Computed values

corundum-type Cr$_{2}$O$_{3}$ by rVV10 (remark: in its own antiferromagnetic order) -> total spin moment 0.00 μB/formula unit
orthorhombic CdAl$_{4}$As$_{4}$S in Imm2 by r2SCAN meta-GGA -> total spin moment 0.00 μB/formula unit